First-principles data

Compound  Symmetry  Theory  Energy above the convex hull [meV/atom]  DOS at the Fermi level [per eV per atom]  Sommerfeld parameter γ from the bare DOS at EF [mJ/(mol K²)]  Crystal density [g/cm3]
hexagonal TmNi2Al3  P6/mmm  DFT (r2SCAN)  0.0  0.35  4.98  6.62